compound & symmetry & system & functional & result \\
\hline
RbHoSe$_{4}$ & P4/nbm, #125 & - & r2SCAN+rVV10 shifted to the HSE06 gap & refractive index at 589 nm (E ⊥ c) 3.12; real part of the refractive index for E ∥ c at 589 nm 2.33 \\
HfTi$_{4}$N$_{4}$ & I4/m, #87 & (001) surface plane, 8.4 Å film & EV93 & density of electronic states g(E) within roughly 0.2 eV on either side of the Fermi level 0.473 states/eV per atom \\
Hf$_{2}$Pt$_{9}$Au & P4/mmm, #123 & - & r2SCAN meta-GGA & Hf-site V$_{zz}$ -1.62 ×10²¹ V/m²; hafnium electric field gradient (EFG) asymmetry parameter 0.00; magnitude of C$_{Q}$(Hf) 132 MHz; highest NQR transition frequency for Hf 28.3 MHz \\
TaVNb$_{2}$W$_{2}$C$_{6}$ & Amm2, #38 & - & HSE06 hybrid DFT & volume per atom 10.4 Å^3/atom \\